DFT results

We ran r²SCAN on Mg2CdS3 (space group No. 43) (remark: signs depend on the cell's orientation) and found that its linear electrooptic coefficient r13 (ionic term) is -0.20 pm/V, its linear electrooptic coefficient r23 (ionic term) is 0.13 pm/V, its linear electrooptic coefficient r42 (ionic term) is 0.07 pm/V, its linear electrooptic coefficient r51 (ionic term) is -0.07 pm/V and its linear electrooptic coefficient r33 (ionic term) is 0.01 pm/V.
When NaBiCd2Cl8 (space group No. 10) is calculated with HSE, the theoretical smallest direct gap is 4.18 eV, the theoretical fundamental gap including spin–orbit effects is 3.29 eV and the theoretical min. direct gap (incl. SOC) is 3.42 eV.
When Y3MnAlS7(12-30) surface (space group No. 173) (outermost layer 2 S, subsurface S, from the bulk band edges) is calculated with HSE, the surface ionisation energy is 6.65 eV.
We ran r²SCAN on Ca4YPd5 (space group No. 123) and found that its shear elastic modulus is 27.3 GPa, its E is 71.8 GPa, its Poisson coefficient is 0.31, its crystal density is 6.01 g/cm^3, its bulk modulus under hydrostatic loading is 64.2 GPa and its universal elastic anisotropy index is 0.01.
We ran r2SCAN+U on ZnMnO2 (space group No. 29) and found that its V/N is 12.6 A^3/atom.
We ran r2SCAN shifted to the HSE06 gap on Na2PdO3 (space group C2/m) and found that its photon energy at which the direct absorption coefficient reaches 1 μm⁻¹ is 3.00 eV, its theoretical excess of the optical onset over the energy gap is 0.25 eV, its photon energy at which the direct absorption coefficient reaches 10 μm⁻¹ is 3.08 eV, its direct absorption coefficient at 589 nm is 0.00 per μm and its limiting efficiency of a 0.5-micrometre-thick solar cell based on the direct absorption spectrum is 4.3 %.
When Cu5TeS4 (space group No. 164) is calculated with HSE06+D3, the formation enthalpy is -0.14 eV per atom.
We ran r2SCAN+rVV10 on Sn4BiSbTe2 (space group No. 10) and found that its absorptive part of the interband relative permittivity at 3 eV is 8.1 and its absorptive part of the interband relative permittivity at 5 eV is 1.9.
When CsTlCeBr6 (space group No. 163) is calculated with r2SCAN+rVV10, the cerium 4f occupation number per atom is 1.0, the occupied Ce 4f band center relative to the valence band maximum is -0.83 eV, the bromine 4p occupation number per atom is 5.3 and the occupied Br 4p band center relative to the valence band maximum is -1.27 eV.
We ran r²SCAN on NbV2Au9 (space group No. 164) (remark: doubtful: the cell and its end members may not have kept one structure) and found that its formation energy referenced to the Pm-3m phases of VAu3 and NbAu3 is -21.68 meV atom⁻¹.
When Sc3VO6 (space group Ia-3) is calculated with r2SCAN+U+rVV10, the V/N is 11.4 A^3/atom.
We ran r²SCAN on Ta2O5 (space group C2/m) and found that its electron effective mass in a direction tilted 2 degrees from the c axis is 0.29 m_0, its conduction-band effective mass along b is 0.40 m_0 and its me* (2° from a*) is 3.9 m_0.
We ran HSE on a neutral vacancy on the Pd sublattice (site 3 of 3) in Lu3Pd4 (space group No. 148) (supercell size: 28 atoms) and found that its mean density of states in a window of roughly ±0.4 eV centred on EF is 0.389 states/eV per atom.
When W76Zr24 glass (at.%) is calculated with r²SCAN (remark: a learned potential made the glass; some cells are partly ordered), the volumetric mass density is 14.9 g/cm^3.
When Y6BTe5 (space group No. 12) is calculated with r2SCAN+rVV10, the density of states at the Fermi level is 0.49 per eV per atom.
We ran r²SCAN on U2RhSi3 (space group No. 191) and found that its largest sphere-integrated spin magnetisation is 2.33 Bohr magnetons.
We ran r²SCAN on MnIrGe2 (space group No. 12) and found that its average Bader charge of Mn is 0.52 e, its average Bader charge of Ir is -0.83 e and its average Bader charge of Ge is 0.15 e.
When BaNb8O14 (space group No. 55) is calculated with r²SCAN, the elastic constant C44 is 122 GPa, the elastic constant C55 is 127 GPa and the elastic constant C66 is 126 GPa.
When Ni12CuGe3 (space group No. 123) is calculated with r2SCAN + spin-orbit coupling, the κ (magnetic hardness) is 1.48, the theoretical limit of the magnetic energy product (BH)_max is 10 kJ/m³ and the spin-only magnetisation is 0.22 T.
When Tl3AsSeS3 (space group No. 173) is calculated with r2SCAN+rVV10, the formation enthalpy is -0.33 eV per atom.
We ran r2SCAN+rVV10 on MnAs2Te4 (space group No. 12) and found that its conduction-band density-of-states effective mass is 0.37 m_0, its effective density of states at the conduction band edge at 300 K is 5.6e+18 cm^-3, its energy of the next same-spin conduction band above the lowest conduction band is 0.08 eV, its mh is 0.87 m_0, its hole density-of-states effective mass is 1.6 m_0 and its effective density of states for holes at T = 300 K is 4.9e+19 cm^-3.
We ran r2SCAN shifted to the HSE06 gap on AgNb3O8 (space group No. 8) and found that its refractive index n (λ → ∞) is 2.14, its ε∞ is 4.60, its index of refraction at 589 nm is 2.22, its optical anisotropy Δn in the long-wavelength limit is 0.132, its Δn at 589 nm is 0.157 and its constringence is 21.
When TlSmP2Se6 (space group No. 4) is calculated with r2SCAN+rVV10 shifted to the HSE06 gap, the refractive index for 589 nm light polarised parallel to the b-axis is 3.03, the real part of the refractive index at 589 nm with the electric field 18° off the a axis is 3.05 and the RI at 589 nm (19° from the c axis) is 3.13.
We ran GGA-PBEsol on ScInGaCoO6 (space group No. 146) and found that its theoretical min. direct gap is 1.331 eV.